Simulation summary

rVV10 gives C2H4P4 (Cc) an electron band mass of 0.89 mₑ.